Zr6MoAg [C2/m]
functional: PBEsol
remark: doubtful: it relaxed to a cell whose proportions differ from the given one's by over 8%
unit cell volume: 325.6 Å³
number of formula units Z: 2
volume per atom: 20.35 Å³

CsAg₂BrCl₂ [Cmcm]
functional: PBEsol
volume of the conventional unit cell (Z = 4): 732.4 Å³

Ti₃PbB [Pm3̄m]
functional: optB88-vdW
cell volume V (Z = 1): 82.02 Å³
volume per atom: 16.40 Å³

CdZnSSe [Pmm2]
functional: MACE-MPA-0 (machine-learned potential)
volume of the conventional unit cell: 99.37 Å³
number of formula units Z: 1

La₃Pt₂CuIn₃ [P6̄2m]
functional: PBEsol
volume of the unit cell (9 atoms): 206.6 Å³

Pb2HfSnO6 [P4/mmm]
functional: MACE-MPA-0 (machine-learned potential)
volume of the unit cell (Z = 1): 141.7 Å³
volume per atom: 14.17 Å³

ZnBe₂Te₃ [Cc]
functional: r2SCAN
cell volume V: 588.5 Å³
number of atoms in the cell: 24

RbBa₂(N₃)₅ [P2/c]
functional: r2SCAN
unit cell volume (36 atoms): 576.7 Å³

HfSnSi₂O₈ [Pm]
functional: PBE
unit cell volume (Z = 1): 123.8 Å³

Cs₂GeSeTe [P2₁/m]
functional: PBEsol
conventional cell volume: 419.6 Å³
number of formula units Z: 2

CuInAg [P2₁/m]
functional: PBEsol
volume of the unit cell (Z = 2): 98.78 Å³
volume per atom: 16.46 Å³

InNa₃S₂ [Pmmm]
functional: MACE-MPA-0 (machine-learned potential)
unit-cell volume (6 atoms): 175.1 Å³